Compound & Space group & Theory & Result \\
\hline
Na$_2$SiSeO$_6$ & R3 & r2SCAN+D3(BJ) & unit cell volume (hexagonal axes) 310.7 Å³; number of atoms in the cell 30 \\
Y$_2$Fe$_{14}$Ga$_3$C$_2$ & C2/m & PBE & conventional cell volume 535.5 Å³; number of atoms in the cell 42 \\
Li$_2$GeWO$_6$ & P4/m & PBEsol & unit cell volume 100.9 Å³; number of formula units Z 1 \\
Tc2FeRh & I-4m2 & r2SCAN & unit cell volume (8 atoms) 108.6 Å³; volume per atom 13.57 Å³ \\